Computed values

| compound | space group | method | remark | magnetic moment per formula unit [μB] |
|---|---|---|---|---|
| LiNbO3-type zinc tin trioxide | - | DFT-PBEsol | - | 0.00 |
| Bi2MnAlO6 | P4/mmm, No. 123 | vdW-DF2 | another spin order may be lower | 3.76 |
| Ti6Nb2Bi | P21/m, No. 11 | DFT-r2SCAN | - | 0.00 |
| Co3Si5 | C2/m | DFT-r2SCAN | - | 0.00 |
| MgIn | P4/mmm, No. 123 | DFT-PBEsol | - | 0.00 |
| K3NaFeCl6 | R-3m, No. 166 | DFT-PBEsol | another spin order may be lower | 4.00 |
| CsTiI3 | Pm-3m, No. 221 | RPBE | another spin order may be lower | 2.0 |
| diyttrium triselenide | Pnma, No. 62 | r²SCAN+rVV10 | - | 0.00 |
| sodium orthotitanate | P-1, No. 2 | DFT-r2SCAN | - | 0.00 |
| Rh3B7O13Br | F-43c, No. 219 | DFT-HSE06 | - | 0.00 |
| Pt4PbGe6P6 | R-3, No. 148 | DFT-PBEsol | - | 0.00 |
| Fe4Pd4Ni | I4/mmm, No. 139 | DFT-r2SCAN | another spin order may be lower | 14.24 |